According to r2SCAN meta-GGA, Th3Ni3Sb4(1 1 0) (I-43d) has a r2SCAN molecular adsorption energy of CH4 of -0.30 eV.
At the r2SCAN meta-GGA level, Ti2IrO6(1 1 0) (P4_2/mnm) shows a r2SCAN molecular adsorption energy of CH4 of -0.71 eV.